## Ca4PdAu3 (No. 25)
r2SCAN results
mean atomic volume: 24.8 Å3/atom

## Sc3CuGa3Ge2 (No. 189)
r2SCAN results
remark: metallic, and in good metals electrons carry most of the heat
B/G ratio: 1.89
longitudinal acoustic velocity: 5.25 km/s
transverse elastic wave velocity vt: 2.93 km/s
average elastic wave velocity vm: 3.26 km/s
Debye temperature: 376 K
minimum phonon thermal conductivity: 0.93 W/mK

## BiMgVO5 (No. 14), F_O, atomic position 4e: 0.24, 0.03, 0.98
HSE06 results
remark: further charges may be stable
trap level Et − Ev (1+/0): 2.97 eV
trap depth Ec − Et (1+/0): 1.43 eV

## MgCdCr4Se8 (F-43m)
r2SCAN results
Curie point Tc: 158 K
mean-field critical temperature: 280 K
paramagnetic Curie temperature θp: 280 K
magnon bandwidth: 74 meV
spin-wave stiffness coefficient: 70 meV Å²
exchange stiffness coefficient: 1.1 pJ/m